Computed values

With PBEsol+SOC, we obtain for Ti2CoGa (F-43m) a net magnetic moment of 2.0 μB per formula unit.
Calculations on Pd4HgPb7 (No. 215) with DFT (r2SCAN) yield a net magnetic moment of 0.00 μB per formula unit.
Calculations on Fe17O24 (No. 6) with r2SCAN+U yield a net magnetic moment of 0.00 μB per formula unit.
With hybrid DFT (HSE06), we obtain for InAlO2 (No. 61) a net magnetic moment of 0.00 μB per formula unit.